Computed values

ZrHfC<sub>2</sub> (P-6m2, #187) by PET-OMAD-S (machine-learned potential) -> unit cell volume (4 atoms) 49.78 Å³, volume per atom 12.45 Å³
Zn<sub>4</sub>S<sub>3</sub>Se (Pm, #6) by Stillinger-Weber (force field) -> unit cell volume 165.9 Å³, number of formula units Z 1
MgPbBi<sub>2</sub> (P4/mmm, #123) by r2SCAN meta-GGA -> volume of the unit cell (4 atoms) 117.1 Å³, volume per atom 29.27 Å³
Cs2O (P21/c) by DFT (PBE) -> conventional cell volume (Z = 4) 444.8 Å³, volume per atom 37.07 Å³
SnGeSi4N8 (Pm) by GFN1-xTB (tight binding) -> conventional cell volume 164.9 Å³, number of formula units Z 1
Y5Pt2In4 (Pbam) by r2SCAN meta-GGA -> cell volume (22 atoms) 537.0 Å³
Zr<sub>6</sub>Nb (R-3, #148) by r2SCAN+SOC -> unit cell volume (hexagonal axes, Z = 3) 469.6 Å³
PtCu3 (Pm-3m) by PET-MAD (a learned potential that was trained on r2SCAN), at its own relaxed structure and not DFT's -> volume of the unit cell 50.04 Å³, number of formula units Z 1
cinnabar-phase CdTe by r2SCAN meta-GGA -> conventional cell volume (6 atoms) 188.6 Å³
Ba<sub>2</sub>NiC<sub>2</sub>Te (P2/c, #13) by r2SCAN+rVV10 -> unit-cell volume 334.6 Å³, number of atoms in the cell 12, volume per atom 27.88 Å³
TlPbI3 (Cmcm) by r2SCAN+rVV10 -> unit cell volume 812.2 Å³, number of atoms in the cell 20
InGa<sub>5</sub>Bi<sub>6</sub> (P3m1, #156) by r2SCAN meta-GGA -> unit cell volume (Z = 1) 397.7 Å³, volume per atom 33.14 Å³